LaGa<sub>3</sub>Al (I4mm) by DFT-r2SCAN => shear modulus 23.2 GPa, Young's modulus 62.8 GPa, Poisson ratio 0.35, density 6.01 g/cm³, hydrostatic bulk modulus 71.4 GPa, universal anisotropy index 8.0
Mg3ZnO4 (Cm), N on O's site, site 2a at 0.3 0 0.3 by r²SCAN with HSE06 band edges => zero phonon line (hole capture at charge -1) 2.53 eV, relaxation energy (hole capture at charge -1) 0.79 eV, mean phonon energy (hole capture at charge -1) 60 meV, lower bound on the Huang Rhys factor (hole capture at charge -1) 13.2, classical barrier to nonradiative capture (hole capture at charge -1) 0.94 eV, emission peak if radiative (hole capture at charge -1) 1.73 eV
Sr<sub>2</sub>CaBiN (P4/mmm) by r²SCAN+rVV10 => field gradient Vzz (N) 0.67 ×10²¹ V/m², field gradient's asymmetry (N) 0.00, quadrupole coupling size (N) 0.329 MHz, highest NQR line (N) 0.247 MHz
RbNa<sub>2</sub>Np<sub>2</sub>O<sub>7</sub> (P-1) by r²SCAN+U => mean Bader charge (Rb) 0.85 e, mean Bader charge (Na) 0.88 e, mean Bader charge (Np) 2.76 e, mean Bader charge (O) -1.16 e
Ba<sub>2</sub>SeO<sub>5</sub> (I4mm), electrons by r²SCAN+SOC => highest power factor over relaxation time (300 K) 3.4 ×10¹⁰ W/(m K² s), highest power factor over relaxation time (600 K) 9.2 ×10¹⁰ W/(m K² s), highest power factor over relaxation time (900 K) 16 ×10¹⁰ W/(m K² s)
Zn<sub>2</sub>OSe (I-42d) by DFT-r2SCAN => static dielectric constant 11.1
Ho<sub>2</sub>Rh<sub>12</sub>As<sub>7</sub> (P-3) by r²SCAN, from the Fermi surface => mean plasma frequency 2.21 eV
Sc5HfNi6 (Immm) by DFT-r2SCAN => permittivity at 633 nm (ε1) 0.27, permittivity at 633 nm (ε2) 7.3
CdZnTe<sub>2</sub> (I-42d), (101) surface plane, outermost layer a half layer of Te, subsurface Zn, from the bulk band edges by DFT-HSE06 => surface ionization energy 6.14 eV
Li2CuO2 (C2/m), (20-1) surface, ending in Li over O, from the bulk band edges by DFT-HSE06 => surface ionization energy 4.20 eV
Ti<sub>2</sub>Fe<sub>2</sub>Ir<sub>2</sub>InGa (P-4m2) by DFT-r2SCAN => net magnetic moment 0.00 μB per atom
Pr<sub>2</sub>Ni<sub>2</sub>Sn (Immm), (101) surface plane, outermost layer a half layer of Sn, subsurface Pr by DFT-r2SCAN => surface energy 1.25 J/m²
Na<sub>2</sub>GeOsO<sub>6</sub> (P1) by DFT-r2SCAN => field gradient Vzz (Ge) -7.61 ×10²¹ V/m², field gradient's asymmetry (Ge) 0.34, quadrupole coupling size (Ge) 36.1 MHz, highest NQR line (Ge) 5.95 MHz
HfN (P63/mmc) by r²SCAN, for the best-conducting or the mean polarisation (remark: above a zero of ε1 at 0.43 eV that is too damped to count) => energy of the lowest plasmon for the best-conducting or the mean polarisation 3.40 eV
4Hb-tantalum diselenide, Na on the Ta site (NaTa) (site 2 of 2), doped with 6.25% sodium by vdW-DF3-opt1 (remark: doubtful: the cells may differ in a second way, such as a distortion that only some of them made, so their differences needn't come from the stated change) => density of states within about 0.4 eV of the Fermi level 0.521 states/eV per atom
SnGe (P63/mmc), (0001) surface, 21.2 Å film, hydrogen-capped by DFT-PBEsol => density of states within about 0.2 eV of the Fermi level 0.027 states/eV per atom